DFT results

## La2Rh2PdSn3 (Amm2), +1% equibiaxial strain in (001)
PBEsol results
volume per atom: 23.0 Å^3/atom

## iron distannide (C2/m)
r2SCAN results
spontaneous magnetization: 0.42 T
P(E_F): -18 %

## AlGe2Bi (I-42d)
r²SCAN+rVV10 results
theoretical E_g: 0.00 eV

## bismuth(III) arsenate (I41/a)
r2SCAN results
n-type DOS effective mass: 1.6 m₀
N_c at 300 K: 5e+19 cm⁻³
CB1–CB2 separation: 1.01 eV
hole eff. mass: 1.3 m₀
hole density-of-states effective mass: 3.0 m₀
effective DOS N_v (T = 300 K): 1.3e+20 cm⁻³

## Ag2ScInO4 (P-3m1)
r2SCAN results
Bader volume averaged over Ag sites: 20.7 Å^3
Bader volume averaged over Sc sites: 8.5 Å^3
Bader volume averaged over In sites: 11.5 Å^3
Bader volume averaged over O sites: 13.2 Å^3

## CuAlGeTe4 (I-4)
HSE06 + SOC results
thermopower of the undoped material at 300 K assuming DOS-proportional scattering: 263 μV/K
thermopower of the undoped material at 600 K assuming DOS-proportional scattering: -60 μV/K
thermopower of the undoped material at 900 K assuming DOS-proportional scattering: -106 μV/K

## In(101)/WS2 monolayer contact
r²SCAN+rVV10 results
unrelaxed separation energy per unit area: 0.402 J m-2
vertical distance between the monolayer and the surface: 3.26 Å
work function Φ of the contact: 3.918 eV
VL shift on addition of the two-dimensional layer: 0.238 eV

## Sc2NbRh5 (Pbam)
r2SCAN results
density of states at the Fermi level: 0.53 per eV per atom

## ZrPtSi2 (Cmcm)
r2SCAN results
Fermi-level DOS projected onto Zr 4d orbitals (per eV per Zr atom): 0.38
Fermi-level DOS projected onto Pt 5d orbitals (per eV per Pt atom): 0.046
Fermi-level DOS projected onto Si 3p orbitals (per eV per Si atom): 0.054

## VP(10-10) [P63/mmc] grown on Ti2AlC(0001) [P63/mmc]
r²SCAN+rVV10 results
work of separation (WoS): 3.84 J m-2
minimum atom–atom distance between film and substrate: 2.30 Å
ΔΦ (film relative to the substrate): 0.100 eV

## NbHTeS (R3m)
r²SCAN+rVV10 shifted to the HSE06 gap results
theoretical absorption edge offset above E_g: 0.85 eV
direct optical absorption onset E_onset at 10 μm⁻¹: 2.57 eV
direct absorption coefficient at 589 nm: 0.00 per μm
ideal PCE at 0.5 μm absorber thickness (direct transitions only): 7.5 %

## Zr4In (Imma)
r2SCAN results
small-sphere absorption in water over the 400–700 nm range: 14 μm²/μm³
small-sphere absorption in water over the 700–1350 nm range: 4.9 μm²/μm³